Calculated properties

Crystal & Symmetry & System & Theory & Remark & Result \\
\hline
norsethite BaMg(CO₃)₂ & R3̄c & free carriers (electrons) & r2SCAN + SOC & - & Seebeck coefficient at 900 K (doping 1e+18 per cm³) -678 μV/K; Seebeck coefficient at 900 K (doping 1e+19 per cm³) -480 μV/K; Seebeck coefficient at 900 K (doping 1e+20 per cm³) -287 μV/K; Seebeck coefficient at 900 K (doping 1e+21 per cm³) -119 μV/K \\
tetragonal strontium copper oxide SrCu₂O₂ & I4₁/amd & holes in the valence band & r2SCAN + SOC & - & Seebeck coefficient at 900 K (doping 1e+18 per cm³) 813 μV/K; Seebeck coefficient at 900 K (doping 1e+19 per cm³) 615 μV/K; Seebeck coefficient at 900 K (doping 1e+20 per cm³) 417 μV/K; Seebeck coefficient at 900 K (doping 1e+21 per cm³) 224 μV/K \\
triclinic BaBi₆O₄(PO₄)₄ & P1̄ & free carriers (electrons) & HSE06 + SOC & - & Seebeck coefficient at 900 K (doping 1e+18 per cm³) -748 μV/K; Seebeck coefficient at 900 K (doping 1e+19 per cm³) -549 μV/K; Seebeck coefficient at 900 K (doping 1e+20 per cm³) -350 μV/K; Seebeck coefficient at 900 K (doping 1e+21 per cm³) -146 μV/K \\
tetragonal copper tungsten telluride Cu₂WTe₄ & I4̄2m & holes in the valence band & HSE06 + SOC & - & Seebeck coefficient at 900 K (doping 1e+18 per cm³) 535 μV/K; Seebeck coefficient at 900 K (doping 1e+19 per cm³) 436 μV/K; Seebeck coefficient at 900 K (doping 1e+20 per cm³) 247 μV/K; Seebeck coefficient at 900 K (doping 1e+21 per cm³) 101 μV/K \\
monoclinic HfZrTiNi₃PdAs₄ & Pm & holes in the valence band & r2SCAN + SOC & The undoped crystal's own electrons and holes change the coefficient by 10 μV/K or more up to 10²⁰ per cm³ at 300 K, up to 10²¹ at 600 K and up to 10²¹ at 900 K, and the second set's often at heavier doping and lower temperature too. Those values, of which some even have their sign reversed, hang on the overlap, and on giving electrons and holes the same relaxation time. r2SCAN can close a real gap. HSE06 gives these bands no gap & Seebeck coefficient at 900 K (doping 1e+18 per cm³) -13 μV/K; Seebeck coefficient at 900 K (doping 1e+19 per cm³) -13 μV/K; Seebeck coefficient at 900 K (doping 1e+20 per cm³) -8 μV/K; Seebeck coefficient at 900 K (doping 1e+21 per cm³) 24 μV/K \\
PdSe2O5 & C2/c & electrons & HSE06 + SOC & - & Seebeck coefficient at 900 K (doping 1e+18 per cm³) -740 μV/K; Seebeck coefficient at 900 K (doping 1e+19 per cm³) -542 μV/K; Seebeck coefficient at 900 K (doping 1e+20 per cm³) -343 μV/K; Seebeck coefficient at 900 K (doping 1e+21 per cm³) -144 μV/K \\
BaCuSb & P63/mmc & holes & r2SCAN + SOC & The undoped crystal's own electrons and holes change the coefficient by 10 μV/K or more up to 10²⁰ per cm³ at 300 K, up to 10²⁰ at 600 K and up to 10²⁰ at 900 K, and the second set's often at heavier doping and lower temperature too. Those values, of which some even have their sign reversed, hang on the overlap, and on giving electrons and holes the same relaxation time. r2SCAN can close a real gap. HSE06 gives these bands no gap & Seebeck coefficient at 900 K (doping 1e+19 per cm³) 7 μV/K; Seebeck coefficient at 900 K (doping 1e+20 per cm³) 37 μV/K; Seebeck coefficient at 900 K (doping 1e+21 per cm³) 58 μV/K \\
monoclinic ZnWO₄ & - & free carriers (electrons) & HSE06 + SOC & - & Seebeck coefficient at 900 K (doping 1e+18 per cm³) -710 μV/K; Seebeck coefficient at 900 K (doping 1e+19 per cm³) -512 μV/K; Seebeck coefficient at 900 K (doping 1e+20 per cm³) -317 μV/K; Seebeck coefficient at 900 K (doping 1e+21 per cm³) -144 μV/K \\
orthorhombic Sn₂(PO₄)Cl & Ama2 & holes in the valence band & r2SCAN + SOC & - & Seebeck coefficient at 900 K (doping 1e+18 per cm³) 686 μV/K; Seebeck coefficient at 900 K (doping 1e+19 per cm³) 489 μV/K; Seebeck coefficient at 900 K (doping 1e+20 per cm³) 297 μV/K; Seebeck coefficient at 900 K (doping 1e+21 per cm³) 130 μV/K \\
rock-salt ErAs & - & holes in the valence band & r2SCAN + SOC & The undoped crystal's own electrons and holes change the coefficient by 10 μV/K or more up to 10²⁰ per cm³ at 300 K, up to 10²¹ at 600 K and up to 10²¹ at 900 K, and the second set's often at heavier doping and lower temperature too. Those values, of which some even have their sign reversed, hang on the overlap, and on giving electrons and holes the same relaxation time. r2SCAN can close a real gap. In the DFT code and without spin-orbit coupling, HSE06 gives these bands no gap & Seebeck coefficient at 900 K (doping 1e+18 per cm³) -19 μV/K; Seebeck coefficient at 900 K (doping 1e+19 per cm³) -19 μV/K; Seebeck coefficient at 900 K (doping 1e+20 per cm³) -15 μV/K; Seebeck coefficient at 900 K (doping 1e+21 per cm³) 27 μV/K \\
orthorhombic strontium calcium molybdenum oxide Sr₂CaMoO₆ & Pmmn & free carriers (electrons) & HSE06 + SOC & - & Seebeck coefficient at 900 K (doping 1e+18 per cm³) -768 μV/K; Seebeck coefficient at 900 K (doping 1e+19 per cm³) -570 μV/K; Seebeck coefficient at 900 K (doping 1e+20 per cm³) -373 μV/K; Seebeck coefficient at 900 K (doping 1e+21 per cm³) -185 μV/K \\
tetragonal copper gallium aluminum sulfide Cu₂GaAlS₄ & I4̄ & free carriers (electrons) & r2SCAN + SOC & - & Seebeck coefficient at 900 K (doping 1e+18 per cm³) -466 μV/K; Seebeck coefficient at 900 K (doping 1e+19 per cm³) -275 μV/K; Seebeck coefficient at 900 K (doping 1e+20 per cm³) -134 μV/K \\
rhombohedral magnesium selenide MgSe & R3m & free carriers (electrons) & HSE06 + SOC & - & Seebeck coefficient at 900 K (doping 1e+18 per cm³) -436 μV/K; Seebeck coefficient at 900 K (doping 1e+19 per cm³) -244 μV/K; Seebeck coefficient at 900 K (doping 1e+20 per cm³) -89 μV/K \\
ZnSbF7 & Imma & electrons & r2SCAN + SOC & - & Seebeck coefficient at 900 K (doping 1e+18 per cm³) -598 μV/K; Seebeck coefficient at 900 K (doping 1e+19 per cm³) -400 μV/K; Seebeck coefficient at 900 K (doping 1e+20 per cm³) -210 μV/K; Seebeck coefficient at 900 K (doping 1e+21 per cm³) -67 μV/K \\
Ba2RhTeO6 & R-3m & holes & r2SCAN + SOC & The undoped crystal's own electrons and holes change the coefficient by 10 μV/K or more up to 10¹⁸ per cm³ at 900 K, and the second set's often at heavier doping and lower temperature too. Those values hang on the gap, and on giving electrons and holes the same relaxation time. r2SCAN usually makes a gap too narrow. HSE06 gives these bands a gap of 1.47 eV & Seebeck coefficient at 900 K (doping 1e+18 per cm³) 421 μV/K; Seebeck coefficient at 900 K (doping 1e+19 per cm³) 349 μV/K; Seebeck coefficient at 900 K (doping 1e+20 per cm³) 165 μV/K \\
AgBi2RhO6 & R3 & holes & r2SCAN + SOC & The undoped crystal's own electrons and holes change the coefficient by 10 μV/K or more up to 10¹⁹ per cm³ at 300 K, up to 10²⁰ at 600 K and up to 10²¹ at 900 K, and the second set's often at heavier doping and lower temperature too. Those values, of which some even have their sign reversed, hang on the gap, and on giving electrons and holes the same relaxation time. r2SCAN usually makes a gap too narrow. HSE06 gives these bands a gap of 0.86 eV & Seebeck coefficient at 900 K (doping 1e+18 per cm³) -100 μV/K; Seebeck coefficient at 900 K (doping 1e+19 per cm³) -95 μV/K; Seebeck coefficient at 900 K (doping 1e+20 per cm³) -41 μV/K; Seebeck coefficient at 900 K (doping 1e+21 per cm³) 156 μV/K \\